Simulation summary

Compound	Symmetry	Functional	abs(C_Q) for Ni [MHz]	Highest-frequency Ni NQR line [MHz]	Electric field gradient (EFG) V_zz at ruthenium nuclei [×10²¹ V/m²]	EFG asymmetry parameter η at the Ru site	abs(C_Q) for Ru [MHz]	Highest-frequency Ru NQR line [MHz]
SrNiRuO6	C2	r²SCAN+U	9.36	4.85	-9.75	0.19	108	32.3